Calculated properties

Ge on P's site in SrIn2P2 (P63/mmc) (in the growth that favours it most) was studied in r2SCAN+rVV10 with HSE06 band edges, where its ΔEf(q = 0) with the Fermi energy at the VBM equals 0.58 eV and its ΔEf(q = -1) with the Fermi energy at the VBM equals 0.60 eV. BaSe2F10 (C2/c) was studied in hybrid DFT (HSE06), where its calculated VBM–CBM gap equals 6.4 eV. Pd3Au2In3 (P6_3/mcm) was studied in DFT (r2SCAN), where its minimum Pd–In interatomic distance equals 2.67 angstrom and its nearest-neighbour spacing d(Au–Au) equals 2.72 angstrom. K on Ba's site in Ba3MgSb2O9 (P63/mmc) (site 4f at 1/3 2/3 0.09) was studied in r2SCAN with HSE06 band edges (remark: further charges may be stable), where its ZPL of the conduction-band-to-defect transition (initial charge state 0) equals 4.04 eV, its relaxation energy for electron capture in charge state 0 equals 1.12 eV, its ⟨ħω⟩ (e⁻ capture, initial q = 0) equals 51 meV, its lower limit of the Huang-Rhys parameter for electron capture at q = 0 equals 22.1, its classical electron capture barrier for charge state 0 equals 1.89 eV and its emission peak energy for radiative electron capture in charge state 0 equals 2.92 eV.